amorphous Si3N4, H on N's site, mean over sites
functional: HSE06
remark: this method missed its lab check in oxides; a learned potential made the glass; only 2 of 6 sites gave a value
vertical level above valence band (charge -1 to 0): 2.57 eV
vertical level below conduction band (charge -1 to 0): 1.63 eV

amorphous HfAl2O5, Nb on Al's site, mean over sites
functional: HSE06
remark: this method missed its lab check; a learned potential made the glass
vertical level above valence band (charge 0 to +1): 2.79 eV
vertical level below conduction band (charge 0 to +1): 2.94 eV
vertical level above valence band (charge -1 to 0): 3.50 eV
vertical level below conduction band (charge -1 to 0): 2.23 eV

amorphous Si4O5N2, interstitial Cl, mean over sites
functional: HSE06
remark: this method missed its lab check in oxides; a learned potential made the glass; HSE06 spreads holes too much in silica
vertical level above valence band (charge +1 to 0): 4.59 eV
vertical level below conduction band (charge +1 to 0): 0.94 eV
vertical level above valence band (charge 0 to -1): 3.13 eV
vertical level below conduction band (charge 0 to -1): 2.41 eV